Within MS1, a neutral O vacancy defect (5-fold site) in Ba6HfO8 in #225 (30-atom cell) is found to have a calculated widest gap near the Fermi level of 2.186 eV and a calculated gap between filled and empty levels of 0.249 eV.

Pt substituting for Ga in zinc-blende GaN in F-43m (1 in 27) was studied in DFT-PBEsol (remark: doubtful), where its calculated widest gap near the Fermi level equals 0.211 eV. Experimentally, undoped GaN (cubic, F-43m) has a band gap of 3.23 eV (300 K).